1T-PtSe2 [P-3m1], +2.25% shear strain between [11-20] and [0001]; rVV10; lowest optical phonon frequency at Γ (imaginary shown as negative) 151.2 1/cm
Ti3AuN [Pm-3m], +3% biaxial strain in the (001) plane, other dimensions held; HSE06; lowest optical phonon frequency at Γ (imaginary shown as negative) 115.8 1/cm
In4P2AsSb [P3m1]; r2SCAN; lowest optical phonon frequency at Γ (imaginary shown as negative) 32.00 1/cm
Y3Zn2In [P4/mmm]; LDA; lowest optical phonon frequency at Γ (imaginary shown as negative) 72.91 1/cm
CsRb2At3 [P-3m1]; r2SCAN; lowest optical phonon frequency at Γ (imaginary shown as negative) 29.93 1/cm; direction-averaged optical dielectric constant 2.891; n_avg (long-wavelength limit, mean over directions) 1.700; optical birefringence (extraordinary minus ordinary) 0.003
Al3Ga2P2As3 [Cm]; GFN1-xTB (tight binding); lowest optical phonon frequency at Γ (imaginary shown as negative) 59.66 1/cm
wurtzite magnesium telluride, -0.75% biaxial strain parallel to (0001); PET-OMAD-S+D3(BJ) (machine-learned potential); lowest optical phonon frequency at Γ (imaginary shown as negative) 27.77 1/cm; average lattice thermal conductivity at 300 K 6.119 W m-1 K-1; in-plane (⊥ c) lattice thermal conductivity at 300 K 5.691 W m-1 K-1; κph ∥ c at 300 K 6.973 W m-1 K-1; κl,avg (300 K, no isotope scattering) 6.311 W m-1 K-1
LaHBrI [R3m], at 2 GPa; SevenNet-l3i5+D3(BJ) (machine-learned potential); lowest optical phonon frequency at Γ (imaginary shown as negative) 75.80 1/cm
Ti4Fe [I4/m], +1.6% biaxial strain parallel to (001); EAM (force field); lowest optical phonon frequency at Γ (imaginary shown as negative) 138.1 1/cm
Tl2PdCl3Br [Amm2]; PBEsol; lowest optical phonon frequency at Γ (imaginary shown as negative) 33.28 1/cm; direction-averaged optical dielectric constant 4.296; n_avg (long-wavelength limit, mean over directions) 2.073
In3AuBi4 [I-42m]; PBEsol; lowest optical phonon frequency at Γ (imaginary shown as negative) 20.78 1/cm
BaO2 [Cmcm], -3.6% uniaxial strain along [010]; PBEsol; lowest optical phonon frequency at Γ (imaginary shown as negative) 92.38 1/cm; direction-averaged optical dielectric constant 3.235; n_avg (long-wavelength limit, mean over directions) 1.799; vs lab value: unstrained BaO2 (I4/mmm): refractive index 1.85 (at 589 nm, greatest principal value)
Nb2W3Mo4 [P-3m1], +0.5% biaxial strain parallel to (0001); PET-MAD-S 1.6 (machine-learned potential); lowest optical phonon frequency at Γ (imaginary shown as negative) 100.4 1/cm
CaPdAlGe [R3m]; PBEsol; lowest optical phonon frequency at Γ (imaginary shown as negative) 117.3 1/cm; e-ph resistivity at 300 K (I ∥ ab) 33.16 μΩ·cm; c-axis electron-phonon resistivity at 300 K 54.50 μΩ·cm; electron-phonon coupling parameter 0.712; electronic mean free path ℓ at 300 K 4.084 nm
Ti2Si2TeSe [P4mm]; PBEsol; lowest optical phonon frequency at Γ (imaginary shown as negative) 104.0 1/cm
La6Sb3Se2S [C2/m], -3% uniaxial strain along [010]; CHGNet 0.3.0 (machine-learned potential); lowest optical phonon frequency at Γ (imaginary shown as negative) 28.42 1/cm
Pd5Hg [Cmmm], on the lattice of Pd5Zn; r2SCAN; lowest optical phonon frequency at Γ (imaginary shown as negative) 112.4 1/cm
Pb2HgSn3Se6 [C2/m], -1% strain applied along the [010] axis; PBEsol; lowest optical phonon frequency at Γ (imaginary shown as negative) 18.99 1/cm
Mn3Pb [P63/mmc]; r2SCAN (remark: doubtful); lowest optical phonon frequency at Γ (imaginary shown as negative) 68.04 1/cm
NdNi2Al5 [Immm]; MACE-MPA-0 (machine-learned potential); lowest optical phonon frequency at Γ (imaginary shown as negative) 86.57 1/cm
monteponite (cadmium monoxide), (001) biaxial strain, ε∥ = +1.6%, ε⊥ = 0; HSE06; lowest optical phonon frequency at Γ (imaginary shown as negative) 205.1 1/cm
Ta2Ni3Rh [R-3m]; PBEsol; lowest optical phonon frequency at Γ (imaginary shown as negative) -29.68 1/cm
La2Zn2AsSbO2 [P4mm]; LDA; lowest optical phonon frequency at Γ (imaginary shown as negative) 52.48 1/cm
2H-cadmium diiodide; r2SCAN+rVV10; lowest optical phonon frequency at Γ (imaginary shown as negative) 57.26 1/cm; average lattice thermal conductivity at 300 K 1.029 W m-1 K-1; in-plane (⊥ c) lattice thermal conductivity at 300 K 1.306 W m-1 K-1; κph ∥ c at 300 K 0.475 W m-1 K-1; κl,avg (300 K, no isotope scattering) 1.030 W m-1 K-1
BAl4SbAs4 [Imm2], at a pressure of 6 GPa; PBEsol; lowest optical phonon frequency at Γ (imaginary shown as negative) 62.04 1/cm
Zr2ZnIn [Pmmm]; PET-OMAD-S (machine-learned potential); lowest optical phonon frequency at Γ (imaginary shown as negative) 106.5 1/cm
Ta3Nb3As3Sb2P [C2], (001) biaxial strain, ε∥ = -2.25%, ε⊥ = 0; PET-MAD-S 1.6+D3(BJ) (machine-learned potential); lowest optical phonon frequency at Γ (imaginary shown as negative) 86.53 1/cm
Cs2SrF4 [I4/mmm]; PET-MAD-S 1.6 (machine-learned potential); lowest optical phonon frequency at Γ (imaginary shown as negative) 38.68 1/cm
hcp Ni [P63/mmc]; vdW-DF-C09; lowest optical phonon frequency at Γ (imaginary shown as negative) 139.9 1/cm
CrB-type manganese monoboride; PET-OMat-S (machine-learned potential); lowest optical phonon frequency at Γ (imaginary shown as negative) 247.3 1/cm
HfAs2O6F2 [P-3m1], in the HfP2O6F2 lattice; SevenNet-l3i5+D3(BJ) (machine-learned potential); lowest optical phonon frequency at Γ (imaginary shown as negative) -119.6 1/cm
B20 RuGe, +0.5% strain applied along the [110] axis; SevenNet-0 (machine-learned potential); lowest optical phonon frequency at Γ (imaginary shown as negative) 62.66 1/cm